{"formula": "MoNb4Ta5", "sg": "P4/mmm", "xc": "r2SCAN", "ΔE_hull [meV atom⁻¹]": 20, "atomization energy per atom [eV per atom]": 7.15, "electronic DOS g(EF) [per eV per atom]": 1.25, "Sommerfeld constant without mass enhancement [mJ/(mol K²)]": 29.5, "calculated density [g/cm³]": 12.84, "E_form (SOC) [eV per atom]": -0.036}